Computed values

| formula | symmetry | functional | distance to the convex hull [meV atom⁻¹] | cohesive energy [eV/atom] | total density of states (TDOS) at E_F [per eV per atom] | unrenormalised electronic heat capacity coefficient [mJ/(mol K²)] | ρ [g/cm3] | E_form (SOC) [eV/atom] |
|---|---|---|---|---|---|---|---|---|
| Sr2Pd5Cu2Sb | P4/mbm | r²SCAN | 47 | 3.97 | 0.19 | 4.5 | 8.67 | -0.524 |
| Ir3Zn | I4/mmm | r²SCAN | 41 | 5.79 | 0.50 | 4.68 | 19.07 | -0.076 |